Computed values

- Ca2CuO3 [Immm], (100) surface, 6.5 Å film: PBEsol+DMFT Sommerfeld coefficient γ 3.972 mJ/(mol K²)
- CsCrSO6 [P312]: PBEsol+DMFT Sommerfeld coefficient γ 44.289 mJ/(mol K²)
- trigonal HfZrVS6 [P312], freestanding sheet, layer count 2: PBEsol+DMFT Sommerfeld coefficient γ 50.004 mJ/(mol K²)
- tetragonal ScNb4Fe5 [P4/mmm], uniaxially strained by +2.4% along [100]: PBEsol+DMFT Sommerfeld coefficient γ 63.93 mJ/(mol K²)
- monoclinic CoNi [C2/m], (001) slab, 11.3 Å thick film: PBEsol+DMFT Sommerfeld coefficient γ 51.04 mJ/(mol K²)
- orthorhombic TaMoSi2 [Pmm2]: PBEsol+DMFT Sommerfeld coefficient γ 5.252 mJ/(mol K²)
- TiInSn [Cmcm], on the lattice of ZrInSn: PBEsol+DMFT Sommerfeld coefficient γ 7.662 mJ/(mol K²)
- Nb3Au5 [P4/mmm]: PBEsol+DMFT Sommerfeld coefficient γ 25.808 mJ/(mol K²)
- orthorhombic RhWO5 [Pmma]: PBEsol+DMFT Sommerfeld coefficient γ 6.706 mJ/(mol K²)
- VPt3Zn2 [P4/mmm]: PBEsol+DMFT Sommerfeld coefficient γ 9.144 mJ/(mol K²)
- orthorhombic HfTiSi2 [Amm2]: PBEsol+DMFT Sommerfeld coefficient γ 3.076 mJ/(mol K²)
- B2 VFe: PBEsol+DMFT Sommerfeld coefficient γ 31.76 mJ/(mol K²)
- monoclinic Ti3Co3NiPtAl2 [Cm]: PBEsol+DMFT Sommerfeld coefficient γ 37.19 mJ/(mol K²)
- tetragonal La2PdZnAs2O2 [P-4m2], uniaxially strained by +1.6% along [100]: PBEsol+DMFT Sommerfeld coefficient γ 9.712 mJ/(mol K²)
- tetragonal WCoNi2 [I4/mmm], (100) slab, 3.5 Å thick film: PBEsol+DMFT Sommerfeld coefficient γ 21.380 mJ/(mol K²)
- Fe3Zn [Cmmm]: PBEsol+DMFT Sommerfeld coefficient γ 48.80 mJ/(mol K²)